Simulation summary

[PBE] CuSiNS (Pca21): cell volume (16 atoms) = 231.5 Å³, volume per atom = 14.47 Å³
[rev-vdW-DF2] TiOI2 (R3m): cell volume (hexagonal axes) = 263.2 Å³, number of formula units Z = 3
[r2SCAN] Mg4CdZnS6 (P2/m): cell volume (12 atoms) = 214.6 Å³, volume per atom = 17.88 Å³
[PBE+D3(BJ)] AuSbSSe (R3m): cell volume (hexagonal axes) = 262.2 Å³, number of formula units Z = 3
[r2SCAN] BaMgIn3 (I-4m2): cell volume = 294.5 Å³, number of formula units Z = 2
[r2SCAN] CaMgGeO4 (Pnma): cell volume = 358.1 Å³, number of formula units Z = 4
[r2SCAN] 1T-SiS2: cell volume (Z = 1) = 58.14 Å³
[EAM (force field)] ZrNiPt7 (Fmm2): cell volume = 552.6 Å³, number of atoms in the cell = 36